Simulation summary

Calculations on a ZnSnP2(110)/trigonal Si3N4(10-10) stack with r2SCAN+rVV10 yield a work of separation per unit area of 2.06 J m⁻², a shortest nearest-neighbor distance across the interface of 1.68 angstrom and a potential step due to the interface dipole of 0.87 eV.
Calculations on Cs2CeAg2Se4 (space group C2/m) with r2SCAN+rVV10 yield a density-of-states mass of conduction electrons of 26 mₑ, an effective density of states in the conduction band at 300 K of 3.3e+21 cm⁻³, an energy difference between the first and second conduction bands of 0.01 eV, an effective mass of a hole (m*h) of 1.4 mₑ, a m*_DOS,h of 3.9 mₑ and a 300 K effective density of valence-band states NV of 1.9e+20 cm⁻³.
Calculations on Ga6Al2P2SiSb5 (space group P1) (two solute atoms near each other) with DFT (LDA) (remark: doubtful: it includes the strain energy of another functional's geometry) yield a pair binding energy (negative = bound) of 0.180 eV.
Calculations on Sr3CoN3 (space group P63/m) with DFT-r2SCAN yield a bulk/shear modulus ratio of 1.69, a longitudinal sound velocity of 4.94 km s⁻¹, a shear sound velocity of 2.84 km s⁻¹, a mean sound speed of 3.15 km s⁻¹, a ΘD of 353 K and an amorphous limit of the lattice thermal conductivity of 0.83 W/m-K.
With DSH, we obtain for UBi2O6 (space group P-3m1) a theoretical minimum direct band gap of 3.719 eV.
With r2SCAN+rVV10 with HSE06 band edges, we obtain for Si3Ge(110) [diamond structure (100)] deposited on cubic PbTiO3(100) a valence band step from the substrate to the film of 2.08 eV and a conduction band step from the substrate to the film of 0.199 eV.
Calculations on Mg3Zn4Al2 (space group C2/m) with DFT-r2SCAN yield an imaginary part of the dielectric constant due to interband transitions at 0.5 eV of 106, an imaginary part of the dielectric constant due to interband transitions at 0.75 eV of 61, an imaginary part of the dielectric constant due to interband transitions at 1 eV of 35, an imaginary part of the dielectric constant due to interband transitions at 1.25 eV of 25, an imaginary part of the dielectric constant due to interband transitions at 1.5 eV of 33 and an imaginary part of the dielectric constant due to interband transitions at 2 eV of 36.
With DFT-r2SCAN, we obtain for YAgGa6 (space group P4/mmm) a PDOS(EF) of yttrium 4d orbitals per eV per atom of Y of 0.27, a PDOS(EF) of silver 4d orbitals per eV per atom of Ag of 0.020, a PDOS(EF) of gallium 4s orbitals per eV per atom of Ga of 0.050 and a PDOS(EF) of gallium 4p orbitals per eV per atom of Ga of 0.12.